Simulation summary

compound	space group	system	functional	surface ionization potential [eV]
BaAl4O7(3 1 -1)	No. 15	terminated by O (out of AlO) over half a layer of O, Al (out of AlO) and O, from the bulk band edges	r²SCAN	7.09
HfGe2O6(1 1 -1)	No. 15	terminated by O over Ge, from the bulk band edges	r²SCAN	8.64